Calculated properties

Compound; Space group; Theory; Result
KRbTiF4Cl2; Cm; r²SCAN+D3(BJ)-ATM; "unit cell volume 355.7 Å³; number of formula units Z 2; volume per atom 19.76 Å³"
BVO4; I4_1/amd; PET-MAD-S 1.6 (machine-learned potential); unit cell volume (Z = 4) 191.0 Å³
Hf2TiMoN4; P4mm; PET-OMat-S (machine-learned potential); volume of the conventional unit cell (8 atoms) 87.31 Å³
NdCoPb4; Cmcm; PBE; "cell volume 640.6 Å³; number of atoms in the cell 24"
InScO3; R3c; CHGNet 0.3.0 (machine-learned potential); "unit cell volume (hexagonal axes) 377.7 Å³; number of formula units Z 6"
PbSiAs2; I-42d; PET-OMAD-S (machine-learned potential); "volume of the unit cell 394.2 Å³; number of atoms in the cell 16; volume per atom 24.64 Å³"
WPt3Te8; Imm2; rev-vdW-DF2; unit cell volume (24 atoms) 627.9 Å³
ZnCuAg4; C2/m; r2SCAN; "unit cell volume 189.3 Å³; number of atoms in the cell 12"
Pb3ZrSn2O9; Amm2; PBEsol; "cell volume 420.5 Å³; number of atoms in the cell 30"
theta-Al2O3; -; rigid-ion Morse (force field); "cell volume V 178.7 Å³; number of atoms in the cell 20; volume per atom 8.935 Å³"
Cs2RbInF4; P2/m; r2SCAN; volume of the unit cell (Z = 1) 194.1 Å³
ZnS; I-43d; r2SCAN; "unit cell volume 456.0 Å³; number of atoms in the cell 24"
SrAgO2; C2/m; SevenNet-l3i5 (machine-learned potential); volume of the unit cell (16 atoms) 256.1 Å³
CaRhZn2; R3m; r²SCAN+SOC; "unit-cell volume (hexagonal axes) 243.2 Å³; number of formula units Z 3"
SrAuO2; Cmmm; r2SCAN; "cell volume V 249.8 Å³; number of formula units Z 4"
Mn4Pt2Zn2C; P4/mmm; r2SCAN; volume of the unit cell (Z = 1) 123.8 Å³